DFT results

formula & space group & functional & result \\
\hline
CrPt9Al2 & P4/mmm, no. 123 & r²SCAN & energy above hull 17 meV/atom; cohesive energy 5.74 eV/atom; states at Fermi level 0.93 per eV per atom; unenhanced Sommerfeld coefficient 26.3 mJ/(mol K²); density 17.46 g/cm³; formation energy with spin-orbit coupling -0.564 eV/atom \\
Ca2CuSn & P4/mmm, no. 123 & r²SCAN & energy above hull 215 meV/atom; cohesive energy 3.19 eV/atom; states at Fermi level 0.44 per eV per atom; unenhanced Sommerfeld coefficient 4.12 mJ/(mol K²); density 4.37 g/cm³; formation energy with spin-orbit coupling -0.360 eV/atom \\
Sc4AsP2 & Cmcm, no. 63 & r²SCAN & energy above hull 29 meV/atom; cohesive energy 5.12 eV/atom; states at Fermi level 0.47 per eV per atom; unenhanced Sommerfeld coefficient 7.84 mJ/(mol K²); density 3.73 g/cm³ \\
Sc4AsSe2 & Cmcm, no. 63 & r²SCAN & energy above hull 86 meV/atom; cohesive energy 4.88 eV/atom; states at Fermi level 0.67 per eV per atom; unenhanced Sommerfeld coefficient 10.99 mJ/(mol K²); density 4.67 g/cm³ \\
TaRh2Pt4 & C2/m & r²SCAN & energy above hull 58 meV/atom; cohesive energy 6.38 eV/atom; states at Fermi level 0.90 per eV per atom; unenhanced Sommerfeld coefficient 14.91 mJ/(mol K²); density 18.38 g/cm³; formation energy with spin-orbit coupling -0.434 eV/atom \\
Ag6AuSb & P4/mmm, no. 123 & r²SCAN & energy above hull 45 meV/atom; cohesive energy 2.89 eV/atom; states at Fermi level 0.29 per eV per atom; unenhanced Sommerfeld coefficient 5.52 mJ/(mol K²); density 10.95 g/cm³; formation energy with spin-orbit coupling 0.016 eV/atom \\
Y6SnP2S3 & C2/m, no. 12 & r²SCAN & energy above hull 51 meV/atom; cohesive energy 5.54 eV/atom; states at Fermi level 0.29 per eV per atom; unenhanced Sommerfeld coefficient 8.4 mJ/(mol K²); density 4.81 g/cm³; formation energy with spin-orbit coupling -1.908 eV/atom \\
YSc6Hf2 & P-6m2 & r²SCAN & energy above hull 66 meV/atom; cohesive energy 4.49 eV/atom; states at Fermi level 0.73 per eV per atom; unenhanced Sommerfeld coefficient 15.57 mJ/(mol K²); density 5.24 g/cm³; formation energy with spin-orbit coupling 0.062 eV/atom \\
BaCu2Al3 & P6/mmm, no. 191 & r²SCAN & energy above hull 96 meV/atom; cohesive energy 3.67 eV/atom; states at Fermi level 0.33 per eV per atom; unenhanced Sommerfeld coefficient 4.62 mJ/(mol K²); density 4.98 g/cm³ \\
Y2MnRu3 & P63/mmc, no. 194 & r²SCAN & energy above hull 0.0 meV/atom; cohesive energy 5.37 eV/atom; states at Fermi level 0.77 per eV per atom; unenhanced Sommerfeld coefficient 10.92 mJ/(mol K²); density 8.31 g/cm³ \\
Ba6Ir2In & Immm & r²SCAN & energy above hull 72 meV/atom; cohesive energy 3.46 eV/atom; states at Fermi level 0.51 per eV per atom; unenhanced Sommerfeld coefficient 10.89 mJ/(mol K²); density 6.24 g/cm³; formation energy with spin-orbit coupling -0.235 eV/atom \\
Pd2CuAu & P4/mmm, no. 123 & r²SCAN & energy above hull 12 meV/atom; cohesive energy 3.98 eV/atom; states at Fermi level 0.49 per eV per atom; unenhanced Sommerfeld coefficient 4.60 mJ/(mol K²); density 13.36 g/cm³; formation energy with spin-orbit coupling -0.110 eV/atom \\
CaPd2PtB & P4/mmm, no. 123 & r²SCAN & energy above hull 66 meV/atom; cohesive energy 5.07 eV/atom; states at Fermi level 0.56 per eV per atom; unenhanced Sommerfeld coefficient 6.55 mJ/(mol K²); density 9.75 g/cm³; formation energy with spin-orbit coupling -0.628 eV/atom \\
La2Pd3GaSi4 & P-4m2 & r²SCAN & energy above hull 15 meV/atom; cohesive energy 5.03 eV/atom; states at Fermi level 0.33 per eV per atom; unenhanced Sommerfeld coefficient 7.8 mJ/(mol K²); density 7.01 g/cm³ \\
Ag4HgF12 & Immm, no. 71 & r²SCAN & energy above hull 39 meV/atom; cohesive energy 2.60 eV/atom; states at Fermi level 0.12 per eV per atom; unenhanced Sommerfeld coefficient 4.9 mJ/(mol K²); density 5.18 g/cm³; formation energy with spin-orbit coupling -1.282 eV/atom \\
AgV2S4 & C2/m & r²SCAN & energy above hull 21 meV/atom; cohesive energy 4.34 eV/atom; states at Fermi level 0.37 per eV per atom; unenhanced Sommerfeld coefficient 6.16 mJ/(mol K²); density 4.40 g/cm³ \\
Sr6Sb2N & P21/c, no. 14 & r2SCAN+rVV10 & energy above hull 105 meV/atom; cohesive energy 3.36 eV/atom; states at Fermi level 0.46 per eV per atom; unenhanced Sommerfeld coefficient 9.81 mJ/(mol K²); density 4.47 g/cm³; formation energy with spin-orbit coupling -0.907 eV/atom \\
Sc12Pt6Bi & Im-3, no. 204 & r²SCAN & energy above hull 142 meV/atom; cohesive energy 5.37 eV/atom; states at Fermi level 0.55 per eV per atom; unenhanced Sommerfeld coefficient 24.7 mJ/(mol K²); density 7.80 g/cm³; formation energy with spin-orbit coupling -0.897 eV/atom \\
HfNb5C4 & C2/m, no. 12 & r²SCAN & energy above hull 70 meV/atom; cohesive energy 7.55 eV/atom; states at Fermi level 0.37 per eV per atom; unenhanced Sommerfeld coefficient 8.7 mJ/(mol K²); density 8.59 g/cm³; formation energy with spin-orbit coupling -0.651 eV/atom \\
YAu4Sn & P6/mmm, no. 191 & r²SCAN & energy above hull 81 meV/atom; cohesive energy 3.98 eV/atom; states at Fermi level 0.40 per eV per atom; unenhanced Sommerfeld coefficient 5.64 mJ/(mol K²); density 13.29 g/cm³; formation energy with spin-orbit coupling -0.465 eV/atom \\
Ti17Al12 & I-43m & r²SCAN & energy above hull 23 meV/atom; cohesive energy 4.60 eV/atom; states at Fermi level 0.48 per eV per atom; unenhanced Sommerfeld coefficient 33.1 mJ/(mol K²); density 3.92 g/cm³ \\
Bi2CoPtO8 & Cmmm & r2SCAN+U & energy above hull 84 meV/atom; states at Fermi level 0.04 per eV per atom; unenhanced Sommerfeld coefficient 1.1 mJ/(mol K²); density 9.06 g/cm³; formation energy with spin-orbit coupling -0.916 eV/atom \\
Ti3PN2 & P63/mmc & r²SCAN & energy above hull 88 meV/atom; cohesive energy 6.15 eV/atom; states at Fermi level 0.64 per eV per atom; unenhanced Sommerfeld coefficient 9.00 mJ/(mol K²); density 5.01 g/cm³ \\
MgRh4CuGa2 & P4/mmm, no. 123 & r²SCAN & energy above hull 10 meV/atom; cohesive energy 4.70 eV/atom; states at Fermi level 0.52 per eV per atom; unenhanced Sommerfeld coefficient 9.76 mJ/(mol K²); density 9.85 g/cm³ \\